Within r²SCAN, monoclinic La(CN2)F in P2_1/m (300 K) is found to have a frequency below which heat is carried (50%) of 55 cm-1 and a frequency below which heat is carried (90%) of 193 cm-1. Within r²SCAN, ZrCuSiAs-type LaMnAsO in P4/nmm is found to have a highest vibration at Γ, without the longitudinal shift of 427 cm⁻¹, a share of the strongest infrared line in the strength of all of 50 %, a strength of the strongest infrared line of 1423 km/mol per formula unit, a strength per volume of all the infrared lines of 36.67 km/mol per Å³ and a frequency of the strongest infrared line of 298 cm⁻¹. CsCu3TiS4 in P21/m was studied in r2SCAN shifted to the HSE06 gap, where its onset of direct absorption at 1 per μm equals 2.90 eV, its calculated onset above band gap equals 0.35 eV, its onset of direct absorption at 10 per μm equals 3.03 eV, its direct absorption at 589 nm equals 0.00 per μm and its efficiency of an ideal solar cell 0.5 μm thick by direct absorption equals 5.2 %. Within r2SCAN+rVV10, monoclinic Cs2HgIBr3 in P2_1/m is found to have an electron density of states mass of 0.56 m_e, an effective density of conduction states at 300 K of 1.1e+19 per cm³, a distance to the next conduction band of 0.59 eV, a hole mass of 2.5 m_e, a hole density of states mass of 3.1 m_e and an effective density of valence states at 300 K of 1.3e+20 per cm³.